Within r2SCAN, HfCu6Al6 (#71) is found to have a total magnetic moment of 0.00 μB/formula unit.
Within PBE, Li2InSn (F-43m) is found to have a total magnetic moment of 0.00 μB/formula unit.